Simulation summary

At the r2SCAN meta-GGA level, SrZr4N6 (space group Cmcm) (at 600 K) shows a lattice component of thermal conductivity (κl) of 5.5 W/m-K, a κL (isotopically pure) of 5.5 W/m-K, a lattice thermal conductivity κL for 100 nm grains of 4.4 W/m-K, a phonon thermal diffusivity of 1.9 mm²/s, an isochoric heat capacity Cv of 2.87 MJ/(m³ K) and a specific-heat-weighted anharmonic phonon linewidth in percent of frequency of 3.5.